Computed values

Compound & Space group & System & Functional & Result \\
\hline
intermetallic Ca₂VIr₃ & P6₃/mmc, no. 194 & Mo substituting for vanadium, 1 in every 6 substituted & DFT-r2SCAN & near-Fermi-level density of states (DOS, window half-width ≈ 0.4 eV) 0.661 states/eV per atom \\
CsCl-type CoSi & Pm-3m & +1.6% uniaxial strain along [001], other dimensions held & DFT-PBEsol & near-Fermi-level density of states (DOS, window half-width ≈ 0.2 eV) 0.876 states/eV per atom; mean carrier speed at the Fermi energy 2.536 10⁵ m/s; near-E_F spin polarization -53.75 %; maximum site-projected spin moment 0.492 μ_B; strain energy 0.948 meV/atom; σ (uniaxial, tension positive) 2.712 GPa \\
AgTaF₆ (silver tantalum fluoride) & P4₂/mcm, no. 132 & (102) slab, top layer F, then F and F, from the bulk band edges & DFT-r2SCAN & VBM depth below vacuum 7.85 eV \\
CaYAgSSe2 & Cmcm & - & DFT-PBEsol & softest optical mode frequency at q = 0 (negative if unstable) 50.75 cm-1; direction-averaged optical dielectric constant 8.165; directionally averaged lattice thermal conductivity κ_L at 300 K 1.249 W m-1 K-1; lattice thermal conductivity (κ_xx + κ_yy + κ_zz)/3 at 300 K with one isotope per element 1.254 W m-1 K-1; directionally averaged long-wavelength refractive index 2.857 \\
NaMgAs (sodium magnesium arsenide) & P4/nmm, no. 129 & - & DFT-r2SCAN & distance to the convex hull 0.0 meV/atom; energy of cohesion 2.68 eV/atom; density 2.96 g/cm³ \\
PbCl2-type EuCl₂ & - & - & r²SCAN+rVV10 & second-order elastic constant C11 67.3 GPa; second-order elastic constant C12 31.6 GPa; second-order elastic constant C13 28.1 GPa; second-order elastic constant C22 54.2 GPa; second-order elastic constant C23 32.8 GPa; second-order elastic constant C33 77.2 GPa \\
As7 Ge1 Si8 & P2/m, no. 10 & - & DFT-r2SCAN & shear modulus G 14 GPa; modulus of elasticity in tension 34 GPa \\
K₂Mn(SeO₄)₂·2H₂O & P1̄, no. 2 & - & r²SCAN+U & electron effective mass m_n* (density of states) 0.57 m_0; electron effective density of states (Nc) at 300 K 1.1e+19 cm⁻³; ΔE to next CB (same spin) 1.12 eV; effective mass of holes 43 m_0; hole DOS mass m_dh 18 m_0; N_V (300 K) 1.9e+21 cm⁻³ \\
Al1 Bi1 Cl4 Te1 & I4̄, no. 82 & - & G0W0 with spin-orbit coupling & calculated bandgap energy 2.31 eV \\
LaIrP (lanthanum iridium phosphide) & P2₁3, no. 198 & 193Ir Mössbauer spectroscopy & DFT-r2SCAN & Ir isomer shift relative to Ir metal 0.68 mm/s \\
LuNi₃Si₂ (lutetium nickel silicide) & P6/mmm, no. 191 & +1.5% biaxial strain in (0001), no Poisson relaxation & PET-OMAD-S (machine-learned potential) & strain energy 5.828 meV/atom; average in-plane stress (σ_xx + σ_yy)/2 (tensile > 0) 4.531 GPa \\
SrRhGa6 & P4/mmm & - & WC & near-Fermi-level density of states (DOS, window half-width ≈ 0.2 eV) 0.323 states/eV per atom \\